We ran r2SCAN meta-GGA on AgBi11Ta4O28 (space group P1) and found that its conventional cell volume is 653.8 Å³ and its number of formula units Z is 1.